LDA run on Ni3Cu3Sb2 (nickel copper antimonide) [Pmm2] finished: cell volume V (8 atoms) = 103.5 Å³
vdW-DF-C09 run on CdSn5O6 [P4mm] finished: volume of the conventional unit cell (12 atoms) = 207.9 Å³, volume per atom = 17.33 Å³
GAM run on Cr-In compound CrIn4 [Im-3m] finished: conventional cell volume (10 atoms) = 254.9 Å³
r2SCAN+rVV10 run on Ba4SnS5 [I4/m] finished: conventional cell volume = 621.4 Å³, number of formula units Z = 2
r²SCAN run on MgHf3N4 (magnesium hafnium nitride) [C2/m] finished: unit cell volume (Z = 2) = 181.1 Å³
MACE-MPA-0+D3(BJ) (machine-learned potential) run on rutile titanium(IV) oxide [P4_2/mnm] finished: unit cell volume (Z = 2) = 62.86 Å³
r2SCAN+rVV10 run on Sb2P4O13 [C2/c] finished: unit cell volume = 1030 Å³, number of atoms in the cell = 76
r²SCAN run on Ba2SrPbHf4O12 [I4/mmm] finished: unit cell volume = 566.8 Å³, number of formula units Z = 2, volume per atom = 14.17 Å³
PBEsol run on SrLa4NiS4 (strontium lanthanum nickel sulfide) [Cmcm] finished: cell volume = 981.6 Å³, number of atoms in the cell = 40
r2SCAN+rVV10 run on Sr-Ga compound Sr3Ga2 [I4/mmm] finished: volume of the unit cell (10 atoms) = 336.8 Å³, volume per atom = 33.68 Å³
r²SCAN run on Ti-Rh-In compound Ti3Rh2In3 [P-62m] finished: unit cell volume (Z = 1) = 140.7 Å³
PET-MAD-S 1.6 (machine-learned potential) run on La-Pt-Ga-Al compound LaPtGa2Al4 [P4/mmm] finished: unit cell volume = 151.0 Å³, number of formula units Z = 1, volume per atom = 18.87 Å³